compound	space group	system	theory	remark	result
Zr2TaC3	I4/mmm	interstitial O	r²SCAN	-	volume that one added O atom takes up 11.2 Å³; change of the cell's net moment with one O atom added 0.00 μB
AgZn<sub>5</sub>Al<sub>6</sub>	Cmmm	-	r²SCAN	-	shear modulus 28.4 GPa; Young's modulus 77.0 GPa; Poisson ratio 0.36; density 5.30 g/cm³; hydrostatic bulk modulus 90.1 GPa; universal anisotropy index 2.4
La2Co4InGa3	P-4m2	+1% uniaxial strain along [001], other dimensions held	TASK	-	density of states within about 0.2 eV of the Fermi level 0.565 states/eV per atom
Ba<sub>12</sub>PdAu<sub>5</sub>	C2/m	-	r2SCAN+rVV10	-	magnetisation 0.015 T; spin polarisation at Fermi level 15 %
Y2Sc3Si4	Pnma	-	r²SCAN	-	states at the Fermi level 0.79 per eV per atom
BPN3H9	P21/c	-	r2SCAN+rVV10	-	electrons per atom (filled shells, B 2p) 2.9; band centre from the valence band top (filled shells, B 2p) -1.82 eV; electrons per atom (filled shells, P 3p) 1.9; band centre from the valence band top (filled shells, P 3p) -5.21 eV; electrons per atom (filled shells, N 2p) 4.4; band centre from the valence band top (filled shells, N 2p) -4.28 eV
SrMgPd<sub>4</sub>Sb<sub>2</sub>	R-3m	-	r²SCAN	-	mean interband ε2 from 800 to 2500 nm 18
Sr2NiRh4As3	P-4m2	-	r²SCAN	-	shear modulus 46.3 GPa; Young's modulus 124 GPa; Poisson ratio 0.34; density 7.97 g/cm³; hydrostatic bulk modulus 126 GPa; universal anisotropy index 0.14
Cs<sub>2</sub>HgF<sub>4</sub>	I4/mmm	-	PBEsol	-	formation energy -2.21 eV per atom
non-crystalline AlSiZrO<sub>x</sub> (Al:Si:Zr = 70:25:5)	-	-	r2SCAN+rVV10	a learned potential made the glass; this method failed its lab check; its conductivities tend to be low	Allen-Feldman thermal conductivity (600 K) 1.46 W/(m K)
Sr<sub>4</sub>ZnRe<sub>2</sub>O<sub>12</sub>	R-3m	electron carriers	HSE06 + SOC	-	Seebeck coefficient at 600 K (doping 1e+18 per cm³) -785 μV/K; Seebeck coefficient at 600 K (doping 1e+19 per cm³) -587 μV/K; Seebeck coefficient at 600 K (doping 1e+20 per cm³) -388 μV/K; Seebeck coefficient at 600 K (doping 1e+21 per cm³) -190 μV/K
P63/mmc Mg(10-11) on C2/m TiO(001), fit 4	-	-	r2SCAN+rVV10	-	work of separation 1.60 J/m²; shortest distance across 1.95 Å; contact potential -0.134 eV
calcium hydrogen difluoride (Ca(HF<sub>2</sub>)<sub>2</sub>)	Fddd	electron carriers	HSE06 + SOC	-	Seebeck coefficient at 300 K (doping 1e+18 per cm³) -422 μV/K; Seebeck coefficient at 300 K (doping 1e+19 per cm³) -229 μV/K; Seebeck coefficient at 300 K (doping 1e+20 per cm³) -77 μV/K
Sc<sub>2</sub>Pd<sub>2</sub>CuAu	Amm2	-	PET-MAD-S 1.6 (machine-learned potential)	-	bulk modulus 107 GPa
Li<sub>2</sub>NpGeSe<sub>4</sub>	P2/m	-	r²SCAN	-	sizes of spin moments (with spin-orbit coupling, Np) 2.91 μB
Mg3ZrO5	P42/mmc	-	r²SCAN	-	volume 12.3 Å³ per atom